Calculated properties

- CuWO4 in #14: r²SCAN shifted to the HSE06 gap refractive index for 589 nm light polarised parallel to the c-axis 2.62, refractive index for 589 nm light polarised parallel to the b-axis 2.88, index of refraction for 589 nm light polarized perpendicular to the bc-plane 3.21
- Ni4RhCu3 in P2/c: r²SCAN computed E_gap 0.00 eV
- Hg3Te2Br2 in #199: r²SCAN+rVV10 Pugh ratio (K/G) 3.78, longitudinal speed of sound 1.99 km/s, shear wave velocity 0.88 km/s, average elastic wave velocity vm 1.00 km/s, T_Debye 94 K, minimum phonon thermal conductivity 0.21 W/m-K
- anatase HfO2 in I41/amd: PBE0 formation enthalpy -3.64 eV per atom; vs expt.: HfO2 (phase not stated): formation enthalpy = -1145 kJ/mol (298 K)
- Er2MgSe4 in #227, chromium-on-magnesium substitution (Cr_{Mg}): r²SCAN+rVV10 with HSE06 band edges (remark: 4f levels left out) (+/2+) charge transition level above the VBM 0.13 eV, (+/2+) charge transition level below the CBM 2.05 eV, (0/+) charge transition level above the VBM 0.72 eV, donor ionization energy (0/+) 1.47 eV, acceptor ionization energy (-/0) 1.74 eV, (-/0) charge transition level below the CBM 0.44 eV
- hexagonal SrNiO3 in #194, +1.6% isotropic strain within the (11-20) plane: AM05 computed minimum direct band gap 1.125 eV
- Rb3CeNb2O8 in P-3m1: HSE computed E_gap 3.45 eV
- Pr2Ni3Ge5 in #72, (010) surface plane, NSP calculation: r²SCAN workfunction 4.10 eV
- Sr7Tc8O24 in #221: r²SCAN magnetization M 0.00 Bohr magnetons per atom
- R-3m Y2C(10-14) on Fm-3m YP(100), fit 2: r²SCAN+rVV10 interface separation energy 1.29 J/m², shortest nearest-neighbour distance across the interface 2.76 Å, contact potential difference -1.12 eV
- SiSe in #62: r²SCAN+D4 interlayer sliding barrier 8.69 meV Å⁻², interlayer sliding barrier (at the harder gap if there are two) 8.69 meV Å⁻²
- Bi2STeI2 in Pm, sheet, 1 layer: TASK (remark: doubtful) CBM depth below vacuum 4.11 eV
- HfZr2Rh2PdAl3 in #38: r²SCAN Pd quadrupolar coupling constant CQ (absolute value) 123 MHz, highest-frequency Pd NQR line 36.8 MHz
- InAl3P3Sb in Pmm2, -3% biaxial strain in the (001) plane: GGA-PBEsol (remark: without LO-TO splitting) top zone-centre optical mode 444 1/cm
- BaLa4Te5 in #12: r²SCAN+rVV10 46 component of the elastic stiffness tensor in Voigt notation -20.1 GPa
- CrRh2Te4 in #12, Te 3d, reference: NiTe2, in space group 164: r²SCAN BE relative to EF 572.96 eV, core-level shift 0.34 eV, ΔBE (initial-state contribution) 0.10 eV, relaxation contribution to the binding energy shift 0.24 eV
- MgRh2SnO6 in #146, (0001) surface plane, Rh-terminated, with 3 O and Mg beneath, from the bulk band edges: r²SCAN E_vac − E_VBM 6.00 eV
- CsRb2CuCl5 in #72: r²SCAN+rVV10 density-of-states mass of conduction electrons 14 m0, Nc at 300 K 1.3e+21 cm^-3, ΔE to next CB (same spin) 0.00 eV, energy of the opposite-spin conduction band minimum above the CBM 4.34 eV, effective mass of holes 4.5 m0, density of states effective mass of holes 3.1 m0
- Y2HfO5 in #63, temp. 300 K: r²SCAN phonon frequency below which 50% of the heat is carried 60 1/cm, phonon frequency below which 90% of the heat is carried 201 1/cm
- RhSbO4 in #14, temp. 300 K: r²SCAN lattice component of thermal conductivity (κl) 23 W/m-K, lattice thermal conductivity without isotope scattering 23 W/m-K, lattice thermal conductivity including grain-boundary scattering (100 nm grains) 15 W/m-K, lattice thermal diffusivity 8.6 mm²/s, volumetric specific heat at constant volume 2.66 MJ/(m³ K), heat-capacity-weighted anharmonic phonon linewidth as a percentage of frequency 0.78
- ordered Hf0.5Zr0.5Co in #63: r²SCAN ρλ product along the least favorable axis 13.8 ×10⁻¹⁶ Ω m², current spin polarization 46 %
- zircon-type ScVO4 in I41/amd, F on O's site: HSE (remark: further charges may be stable) FWHM at 300 K of the luminescence from hole capture by a centre of charge 0 0.82 eV
- Na3Cu4S4 in Pbam: r²SCAN imaginary part of the interband dielectric function at 0.5 eV 5.5, imaginary part of the interband dielectric function at 0.75 eV 5.3, imaginary part of the interband dielectric function at 1 eV 2.6, imaginary part of the interband dielectric function at 1.25 eV 1.2, imaginary part of the interband dielectric function at 1.5 eV 0.60, imaginary part of the interband dielectric function at 2 eV 0.61
- ZnSi2P3 in #44: r²SCAN CIELAB lightness L* 61, CIELAB red-green coordinate a* 2, b* coordinate in CIELAB colour space -3, chroma C* 4